First-principles data

[DFT (r2SCAN)] Ga3Au4AgCa2 [P-4m2, tetragonal]: absorption cross section per unit volume of a small sphere in water from 400 to 700 nm = 31 μm²/μm³, absorption cross section per unit volume of a small sphere in water from 700 to 1350 nm = 3.9 μm²/μm³